DFT results

formula & symmetry & functional & energy above the convex hull [meV/atom] & N(E_F) [per eV per atom] & bare Sommerfeld coefficient [mJ/(mol K²)] & crystal density [g/cm^3] \\
\hline
NiAgK2Br6 & I4/m & r2SCAN+U+rVV10 & 42 & 0.09 & 2.2 & 4.33 \\